Calculated properties

Q: What does DFT-HSE06 give for an O dopant on a P site (O_P) in orthorhombic silicon phosphide [Cmc2₁, orthorhombic] (site 4a at 0 0.11 0.35)?
A: The (+/0) thermodynamic transition level above the valence band edge is 0.79 eV, the donor ionization energy (+/0) is 1.08 eV, the acceptor ionization energy (0/−) is 0.84 eV and the (0/−) thermodynamic transition level below the conduction band edge is 1.04 eV.

Task: estimate the DFT-HSE06 result for Si on Al's site next to a vacancy of Al in α-Al2O3 [R-3c] (remark: Si_Al–v_Al(-4) may not be converged; Si_Al–v_Al can rearrange into a lower defect).
Answer: (2−/4−) thermodynamic transition level above the valence band edge 8.04 eV and (2−/4−) thermodynamic transition level below the conduction band edge 0.07 eV

Task: estimate the DFT-HSE06 result for a Ti dopant on an Al site (Ti_Al) in Ba₂Al₂O₅ [Imma, orthorhombic] (site 4a at 0 0 0) (remark: The perfect crystal gains by a distortion that a defect or a carrier set off in another calculation, so it is probably unstable at 0 K, and these numbers are for the undistorted form).
Answer: (+/0) thermodynamic transition level above the valence band edge 2.81 eV, donor ionization energy (+/0) 1.35 eV, acceptor ionization energy (0/−) 4.04 eV and (0/−) thermodynamic transition level below the conduction band edge 0.12 eV

Task: estimate the r²SCAN with HSE06 band edges result for a native Co interstitial (Coᵢ) in 2H-silver cobalt oxide [P6₃/mmc, hexagonal] (remark: further charges may be stable).
Answer: (2+/+) thermodynamic transition level above the valence band edge 0.59 eV, (2+/+) thermodynamic transition level below the conduction band edge 2.17 eV, (+/0) thermodynamic transition level above the valence band edge 1.24 eV and donor ionization energy (+/0) 1.53 eV

Q: What does r²SCAN with HSE06 band edges give for F on O's site in Ga2O3 [Pbcn] (site 4c at 0 0.95 0.25)?
A: The (+/0) thermodynamic transition level above the valence band edge is 4.28 eV and the donor ionization energy (+/0) is 0.01 eV.

Task: estimate the DD-RSH-CAM result for a Cl dopant on an O site (Cl_O) in LiCuCO₃ [P2₁/c, monoclinic] (site 4e at 0.14 -0.0 0.32).
Answer: (+/0) thermodynamic transition level above the valence band edge 1.89 eV, donor ionization energy (+/0) 3.64 eV, acceptor ionization energy (0/−) 3.00 eV and (0/−) thermodynamic transition level below the conduction band edge 2.53 eV

Q: What does DFT-HSE06 give for a Pm dopant on a Cd site (Pm_Cd) in Cu₂CdGeTeS₃ [Cm, monoclinic] (remark: 4f levels left out)?
A: The (+/0) thermodynamic transition level above the valence band edge is 1.19 eV and the donor ionization energy (+/0) is 0.01 eV.

Task: estimate the DFT-HSE06 result for a Li dopant on a Sr site (Li_Sr) in SrMg₂As₂ [P3̄m1, trigonal].
Answer: acceptor ionization energy (0/−) 0.05 eV and (0/−) thermodynamic transition level below the conduction band edge 1.90 eV

Task: estimate the DFT-HSE06 result for a Li interstitial (Liᵢ) in K₈At₅Br₃ [R3̄m, rhombohedral].
Answer: (+/0) thermodynamic transition level above the valence band edge 3.85 eV and donor ionization energy (+/0) 0.16 eV

Task: estimate the PBE0 result for the complex formed by a C dopant on a Si site and a native O interstitial (C_Si–Oᵢ) in α-quartz silicon dioxide (remark: the host may rearrange around C_Si–O_i(+2)).
Answer: (2+/+) thermodynamic transition level above the valence band edge 0.96 eV

Q: What does r²SCAN with HSE06 band edges give for a Si dopant on a Ga site (Si_Ga) in MgGaF₅ [C222₁, orthorhombic] (remark: further charges may be stable)?
A: The (+/0) thermodynamic transition level above the valence band edge is 6.52 eV and the donor ionization energy (+/0) is 1.81 eV.

Task: estimate the DFT-HSE06 result for a Sn dopant on a Sb site (Sn_Sb) in half-Heusler YNiSb.
Answer: acceptor ionization energy (0/−) 0.02 eV and (0/−) thermodynamic transition level below the conduction band edge 0.42 eV

Q: What does r²SCAN with HSE06 band edges give for a Ga-on-S antisite defect (Ga_S) in calcium thiogallate [Fddd, orthorhombic] (site 32h at 0.0 0.34 0.5) (remark: further charges may be stable)?
A: The (3+/2+) thermodynamic transition level above the valence band edge is 1.22 eV, the (3+/2+) thermodynamic transition level below the conduction band edge is 2.73 eV, the (2+/+) thermodynamic transition level above the valence band edge is 1.27 eV, the (2+/+) thermodynamic transition level below the conduction band edge is 2.68 eV, the (+/−) thermodynamic transition level above the valence band edge is 2.55 eV and the (+/−) thermodynamic transition level below the conduction band edge is 1.40 eV.

Q: What does DD-RSH-CAM give for a La dopant on a Sr site (La_Sr) in BaSr₂O₃ [Immm, orthorhombic]?
A: The (+/0) thermodynamic transition level above the valence band edge is 5.39 eV and the donor ionization energy (+/0) is 0.00 eV.

Q: What does DD-RSH-CAM give for an O vacancy defect (Vac_O) in tin(IV) sulfite [P2₁/c, monoclinic] (site 4e at 0.27 0.16 0.21)?
A: The (−/2−) thermodynamic transition level above the valence band edge is 4.87 eV and the (−/2−) thermodynamic transition level below the conduction band edge is 1.59 eV.

Q: What does DFT-HSE06 give for a Sb dopant on a Ge site (Sb_Ge) in ZrGe₂O₆ [C2/c, monoclinic]?
A: The (+/−) thermodynamic transition level above the valence band edge is 3.52 eV and the (+/−) thermodynamic transition level below the conduction band edge is 2.53 eV.